Computed values

According to r2SCAN+rVV10 shifted to the HSE06 gap, AgAmBr6Rb2 (space group C2/m) has a calculated E_onset − Eg of 0.07 eV, an absorption threshold for vertical transitions at α = 10 μm⁻¹ of 2.08 eV, a direct contribution to the absorption coefficient at 589 nm of 13 per μm and an ideal PCE at 0.5 μm absorber thickness (direct transitions only) of 21.6 %. At the r2SCAN shifted to the HSE06 gap level, Mn3S12Sb4Sm2 (space group P-1) (remark: 4f levels left out) shows a calculated E_onset − Eg of 0.37 eV, an absorption threshold for vertical transitions at α = 10 μm⁻¹ of 2.55 eV, a direct contribution to the absorption coefficient at 589 nm of 1.3 per μm and an ideal PCE at 0.5 μm absorber thickness (direct transitions only) of 16.4 %. At the r2SCAN+rVV10 shifted to the HSE06 gap level, HgHfS2 (space group P3m1) shows a calculated E_onset − Eg of 0.34 eV, an absorption threshold for vertical transitions at α = 10 μm⁻¹ of 2.22 eV, a direct contribution to the absorption coefficient at 589 nm of 8.2 per μm and an ideal PCE at 0.5 μm absorber thickness (direct transitions only) of 4.1 %. According to r2SCAN+rVV10 shifted to the HSE06 gap, O3PdSe (space group C2/m) has a calculated E_onset − Eg of 0.78 eV, an absorption threshold for vertical transitions at α = 10 μm⁻¹ of 3.54 eV, a direct contribution to the absorption coefficient at 589 nm of 0.00 per μm and an ideal PCE at 0.5 μm absorber thickness (direct transitions only) of 5.7 %. According to r2SCAN shifted to the HSE06 gap, CaS4Y2 (space group Pnma) has a calculated E_onset − Eg of 0.66 eV, an absorption threshold for vertical transitions at α = 10 μm⁻¹ of 3.96 eV, a direct contribution to the absorption coefficient at 589 nm of 0.00 per μm and an ideal PCE at 0.5 μm absorber thickness (direct transitions only) of 2.4 %. At the r2SCAN+U shifted to the HSE06 gap level, GeMgMnO4 (space group Imma) shows a calculated E_onset − Eg of 1.86 eV, an absorption threshold for vertical transitions at α = 10 μm⁻¹ of 5.31 eV, a direct contribution to the absorption coefficient at 589 nm of 0.15 per μm and an ideal PCE at 0.5 μm absorber thickness (direct transitions only) of 5.4 %. At the r2SCAN+U shifted to the HSE06 gap level, O6Sr2WZr (space group P-1) shows a calculated E_onset − Eg of 1.90 eV, an absorption threshold for vertical transitions at α = 10 μm⁻¹ of 2.67 eV, a direct contribution to the absorption coefficient at 589 nm of 0.31 per μm and an ideal PCE at 0.5 μm absorber thickness (direct transitions only) of 4.8 %. According to r2SCAN+rVV10 shifted to the HSE06 gap, CsSe3TiTl (space group C2/m) has a calculated E_onset − Eg of 0.17 eV, an absorption threshold for vertical transitions at α = 10 μm⁻¹ of 2.52 eV, a direct contribution to the absorption coefficient at 589 nm of 0.00 per μm and an ideal PCE at 0.5 μm absorber thickness (direct transitions only) of 14.4 %. According to r2SCAN+rVV10 shifted to the HSE06 gap, La2NpRb3Se6 (space group C2/m) has a calculated E_onset − Eg of 0.25 eV, an absorption threshold for vertical transitions at α = 10 μm⁻¹ of 3.99 eV, a direct contribution to the absorption coefficient at 589 nm of 0.00 per μm and an ideal PCE at 0.5 μm absorber thickness (direct transitions only) of 13.6 %. At the r2SCAN shifted to the HSE06 gap level, CeK4O12Pu3 (space group P-1) shows a calculated E_onset − Eg of 0.22 eV, an absorption threshold for vertical transitions at α = 10 μm⁻¹ of 2.67 eV, a direct contribution to the absorption coefficient at 589 nm of 0.00 per μm and an ideal PCE at 0.5 μm absorber thickness (direct transitions only) of 10.0 %. At the r2SCAN shifted to the HSE06 gap level, Li4Sm3YSe8 (space group R-3m) (remark: 4f levels left out) shows a calculated E_onset − Eg of 1.03 eV, an absorption threshold for vertical transitions at α = 10 μm⁻¹ of 3.32 eV, a direct contribution to the absorption coefficient at 589 nm of 0.00 per μm and an ideal PCE at 0.5 μm absorber thickness (direct transitions only) of 2.5 %. According to r2SCAN+rVV10 shifted to the HSE06 gap, LaAlSe3 (space group C2/m) has a calculated E_onset − Eg of 0.98 eV, an absorption threshold for vertical transitions at α = 10 μm⁻¹ of 3.36 eV, a direct contribution to the absorption coefficient at 589 nm of 0.00 per μm and an ideal PCE at 0.5 μm absorber thickness (direct transitions only) of 4.9 %. At the r2SCAN shifted to the HSE06 gap level, P3RhSi3 (space group P2_1) shows a calculated E_onset − Eg of 0.31 eV, an absorption threshold for vertical transitions at α = 10 μm⁻¹ of 2.29 eV, a direct contribution to the absorption coefficient at 589 nm of 1.2 per μm and an ideal PCE at 0.5 μm absorber thickness (direct transitions only) of 17.4 %. At the r2SCAN+U shifted to the HSE06 gap level, AgF5V (space group C2/c) shows a calculated E_onset − Eg of 0.32 eV, an absorption threshold for vertical transitions at α = 10 μm⁻¹ of 3.14 eV, a direct contribution to the absorption coefficient at 589 nm of 0.00 per μm and an ideal PCE at 0.5 μm absorber thickness (direct transitions only) of 7.9 %. According to r2SCAN shifted to the HSE06 gap, PRhTe (space group Pca2_1) has a calculated E_onset − Eg of 0.62 eV, an absorption threshold for vertical transitions at α = 10 μm⁻¹ of 1.83 eV, a direct contribution to the absorption coefficient at 589 nm of 22 per μm and an ideal PCE at 0.5 μm absorber thickness (direct transitions only) of 16.0 %. At the r2SCAN+rVV10 shifted to the HSE06 gap level, AuFrPuSe3 (space group Cmcm) shows a calculated E_onset − Eg of 0.40 eV and an absorption threshold for vertical transitions at α = 10 μm⁻¹ of 1.39 eV.